We ran r²SCAN+U on FeCr2V3(PO4)6 (space group P1, #1) and found that its 3d-projected electron count per Fe site in the occupied bands is 5.6, its centre of gravity of the occupied Fe 3d states with respect to the top of the valence band is -7.18 eV, its 3d-projected electron count per Cr site in the occupied bands is 4.0, its centre of gravity of the occupied Cr 3d states with respect to the top of the valence band is -4.13 eV, its 3d-projected electron count per V site in the occupied bands is 3.1 and its centre of gravity of the occupied V 3d states with respect to the top of the valence band is -2.47 eV.

We ran r²SCAN on ScZn2In (space group P4/mmm, #123) and found that its 3d-projected electron count per Sc site in the occupied bands is 2.2, its occupied Sc 3d band center relative to the Fermi level is -1.44 eV, its 3d-projected electron count per Zn site in the occupied bands is 10, its occupied Zn 3d band center relative to the Fermi level is -7.26 eV, its 5s-projected electron count per In site in the occupied bands is 1.4 and its occupied In 5s band center relative to the Fermi level is -5.76 eV.